Simulation summary

Q: What does r²SCAN + SOC give for p-type transport in SnCdCu$_{2}$Te$_{3}$Se [Cm, monoclinic] (remark: The undoped crystal's own electrons and holes change the coefficient by 10 μV/K or more up to 10¹⁹ per cm³ at 300 K, up to 10²⁰ at 600 K and up to 10²⁰ at 900 K, and the second set's often at heavier doping and lower temperature too. Those values, of which some even have their sign reversed, hang on the gap, and on giving electrons and holes the same relaxation time. r2SCAN usually makes a gap too narrow. HSE06 gives these bands a gap of 0.51 eV)?
A: The highest power factor over relaxation time (with a coefficient of at least 100 microvolt per K, 300 K) is 5.0 ×10¹⁰ W/(m K² s) and the highest power factor over relaxation time (with a coefficient of at least 100 microvolt per K, 600 K) is 19 ×10¹⁰ W/(m K² s).

Task: estimate the HSE06 + SOC result for n-type conduction in V$_{2}$O$_{5}$ [C2/m, monoclinic].
Answer: highest power factor over relaxation time (300 K) 8.6 ×10¹⁰ W/(m K² s), highest power factor over relaxation time (600 K) 17 ×10¹⁰ W/(m K² s) and highest power factor over relaxation time (900 K) 20 ×10¹⁰ W/(m K² s)

Task: estimate the HSE06 + SOC result for electrons in BiO(NO3) [Aem2].
Answer: highest power factor over relaxation time (300 K) 12 ×10¹⁰ W/(m K² s), highest power factor over relaxation time (600 K) 20 ×10¹⁰ W/(m K² s) and highest power factor over relaxation time (900 K) 29 ×10¹⁰ W/(m K² s)

Task: estimate the r²SCAN + SOC result for electrons in CuMgVO4 [Cmcm] (remark: The undoped crystal's own electrons and holes change the coefficient by 10 μV/K or more up to 10¹⁸ per cm³ at 900 K, and the second set's often at heavier doping and lower temperature too. Those values hang on the gap, and on giving electrons and holes the same relaxation time. r2SCAN usually makes a gap too narrow. HSE06 gives these bands a gap of 2.62 eV; The electrons are so heavy that they may hop rather than move in bands, which the calculation assumes).
Answer: highest power factor over relaxation time (300 K) 12 ×10¹⁰ W/(m K² s), highest power factor over relaxation time (600 K) 21 ×10¹⁰ W/(m K² s) and highest power factor over relaxation time (900 K) 23 ×10¹⁰ W/(m K² s)

Q: What does r²SCAN + SOC give for p-type transport in α-AuSe (remark: The undoped crystal's own electrons and holes change the coefficient by 10 μV/K or more up to 10²¹ per cm³ at 300 K, up to 10²¹ at 600 K and up to 10²¹ at 900 K, and the second set's often at heavier doping and lower temperature too. Those values, of which some even have their sign reversed, hang on the overlap, and on giving electrons and holes the same relaxation time. r2SCAN can close a real gap. HSE06 gives these bands no gap)?
A: The highest power factor over relaxation time (900 K) is 0.61 ×10¹⁰ W/(m K² s).

Task: estimate the r²SCAN + SOC result for electrons in KCaCl3 [Pm-3m].
Answer: highest power factor over relaxation time (300 K) 2.8 ×10¹⁰ W/(m K² s), highest power factor over relaxation time (600 K) 7.8 ×10¹⁰ W/(m K² s) and highest power factor over relaxation time (900 K) 14 ×10¹⁰ W/(m K² s)

Task: estimate the r²SCAN + SOC result for n-type conduction in ZrCs$_{2}$O$_{3}$ [Cmcm, orthorhombic].
Answer: highest power factor over relaxation time (300 K) 5.9 ×10¹⁰ W/(m K² s), highest power factor over relaxation time (600 K) 16 ×10¹⁰ W/(m K² s) and highest power factor over relaxation time (900 K) 26 ×10¹⁰ W/(m K² s)

Q: What does HSE06 + SOC give for electrons in AgSn2(PO4)3 [R-3c]?
A: The highest power factor over relaxation time (300 K) is 2.7 ×10¹⁰ W/(m K² s), the highest power factor over relaxation time (600 K) is 7.4 ×10¹⁰ W/(m K² s) and the highest power factor over relaxation time (900 K) is 13 ×10¹⁰ W/(m K² s).

Q: What does HSE06 + SOC give for p-type transport in C$_{7}$H$_{6}$CuIN$_{4}$ [C2, monoclinic] (remark: The holes are so heavy that they may hop rather than move in bands, which the calculation assumes)?
A: The highest power factor over relaxation time (300 K) is 3.2 ×10¹⁰ W/(m K² s), the highest power factor over relaxation time (600 K) is 3.2 ×10¹⁰ W/(m K² s) and the highest power factor over relaxation time (900 K) is 3.3 ×10¹⁰ W/(m K² s).

Task: estimate the HSE06 + SOC result for p-type transport in SnBeP$_{2}$ [I$\bar{4}$2d, tetragonal].
Answer: highest power factor over relaxation time (with a coefficient of at least 100 microvolt per K, 300 K) 9.5 ×10¹⁰ W/(m K² s)

Q: What does r²SCAN + SOC give for n-type conduction in AlAgP$_{2}$Se$_{6}$ [C2, monoclinic]?
A: The highest power factor over relaxation time (with a coefficient of at least 100 microvolt per K, 300 K) is 2.4 ×10¹⁰ W/(m K² s).

Q: What does HSE06 + SOC give for n-type conduction in VBiSrO$_{5}$ [P$\bar{1}$, triclinic]?
A: The highest power factor over relaxation time (300 K) is 11 ×10¹⁰ W/(m K² s), the highest power factor over relaxation time (600 K) is 17 ×10¹⁰ W/(m K² s) and the highest power factor over relaxation time (900 K) is 18 ×10¹⁰ W/(m K² s).

Task: estimate the r²SCAN + SOC result for p-type transport in Ga$_{2}$Cu$_{2}$Te$_{3}$Se [C2, monoclinic] (remark: The undoped crystal's own electrons and holes change the coefficient by 10 μV/K or more up to 10¹⁹ per cm³ at 900 K, and the second set's often at heavier doping and lower temperature too. Those values hang on the gap, and on giving electrons and holes the same relaxation time. r2SCAN usually makes a gap too narrow. HSE06 gives these bands a gap of 1.19 eV).
Answer: highest power factor over relaxation time (with a coefficient of at least 100 microvolt per K, 300 K) 5.4 ×10¹⁰ W/(m K² s) and highest power factor over relaxation time (with a coefficient of at least 100 microvolt per K, 600 K) 20 ×10¹⁰ W/(m K² s)

Task: estimate the HSE06 + SOC result for electrons in Cu2HgSiSe2S2 [Fmm2].
Answer: highest power factor over relaxation time (with a coefficient of at least 100 microvolt per K, 300 K) 1.7 ×10¹⁰ W/(m K² s), highest power factor over relaxation time (with a coefficient of at least 100 microvolt per K, 600 K) 6.0 ×10¹⁰ W/(m K² s) and highest power factor over relaxation time (with a coefficient of at least 100 microvolt per K, 900 K) 25 ×10¹⁰ W/(m K² s)

Q: What does HSE06 + SOC give for holes in ScAl(BO3)2 [R-3]?
A: The highest power factor over relaxation time (300 K) is 18 ×10¹⁰ W/(m K² s), the highest power factor over relaxation time (600 K) is 47 ×10¹⁰ W/(m K² s) and the highest power factor over relaxation time (900 K) is 59 ×10¹⁰ W/(m K² s).

Q: What does HSE06 + SOC give for n-type conduction in BeHg$_{2}$Te$_{3}$ [Cmc2$_{1}$, orthorhombic]?
A: The highest power factor over relaxation time (300 K) is 2.7 ×10¹⁰ W/(m K² s), the highest power factor over relaxation time (600 K) is 12 ×10¹⁰ W/(m K² s) and the highest power factor over relaxation time (900 K) is 29 ×10¹⁰ W/(m K² s).

Q: What does r²SCAN + SOC give for n-type conduction in C$_{10}$H$_{12}$O$_{14}$Y$_{2}$ [P$\bar{1}$, triclinic] (remark: The electrons are so heavy that they may hop rather than move in bands, which the calculation assumes)?
A: The highest power factor over relaxation time (300 K) is 0.47 ×10¹⁰ W/(m K² s), the highest power factor over relaxation time (600 K) is 0.24 ×10¹⁰ W/(m K² s) and the highest power factor over relaxation time (900 K) is 0.16 ×10¹⁰ W/(m K² s).

Q: What does HSE06 + SOC give for electrons in Yb4Mg3H14 [P-62m]?
A: The highest power factor over relaxation time (300 K) is 17 ×10¹⁰ W/(m K² s), the highest power factor over relaxation time (600 K) is 35 ×10¹⁰ W/(m K² s) and the highest power factor over relaxation time (900 K) is 51 ×10¹⁰ W/(m K² s).

Q: What does r²SCAN + SOC give for p-type transport in Sb$_{2}$Se$_{3}$ [P2$_{1}$/m, monoclinic] (remark: The undoped crystal's own electrons and holes change the coefficient by 10 μV/K or more up to 10¹⁸ per cm³ at 600 K and up to 10¹⁹ at 900 K, and the second set's often at heavier doping and lower temperature too. Those values hang on the gap, and on giving electrons and holes the same relaxation time. r2SCAN usually makes a gap too narrow. HSE06 gives these bands a gap of 0.42 eV)?
A: The highest power factor over relaxation time (300 K) is 7.4 ×10¹⁰ W/(m K² s) and the highest power factor over relaxation time (900 K) is 26 ×10¹⁰ W/(m K² s).

Task: estimate the r²SCAN + SOC result for p-type transport in Sr$_{3}$SeS$_{2}$ [Immm, orthorhombic].
Answer: highest power factor over relaxation time (with a coefficient of at least 100 microvolt per K, 300 K) 6.6 ×10¹⁰ W/(m K² s)

Task: estimate the HSE06 + SOC result for n-type conduction in BaMo$_{2}$O$_{11}$Se$_{2}$ [Cmc2$_{1}$, orthorhombic].
Answer: highest power factor over relaxation time (300 K) 5.3 ×10¹⁰ W/(m K² s), highest power factor over relaxation time (600 K) 6.3 ×10¹⁰ W/(m K² s) and highest power factor over relaxation time (900 K) 5.5 ×10¹⁰ W/(m K² s)

Task: estimate the HSE06 + SOC result for n-type conduction in PtNa$_{2}$O$_{3}$ [Fddd, orthorhombic].
Answer: highest power factor over relaxation time (300 K) 11 ×10¹⁰ W/(m K² s), highest power factor over relaxation time (600 K) 21 ×10¹⁰ W/(m K² s) and highest power factor over relaxation time (900 K) 24 ×10¹⁰ W/(m K² s)

Task: estimate the r²SCAN + SOC result for p-type transport in RuMg$_{2}$LiH$_{7}$ [P6$_{3}$/mmc, hexagonal] (remark: The holes are so heavy that they may hop rather than move in bands, which the calculation assumes).
Answer: highest power factor over relaxation time (300 K) 12 ×10¹⁰ W/(m K² s), highest power factor over relaxation time (600 K) 15 ×10¹⁰ W/(m K² s) and highest power factor over relaxation time (900 K) 16 ×10¹⁰ W/(m K² s)

Task: estimate the HSE06 + SOC result for p-type transport in UH₁₂C₈O₆ [No. 2].
Answer: highest power factor over relaxation time (300 K) 21 ×10¹⁰ W/(m K² s), highest power factor over relaxation time (600 K) 25 ×10¹⁰ W/(m K² s) and highest power factor over relaxation time (900 K) 23 ×10¹⁰ W/(m K² s)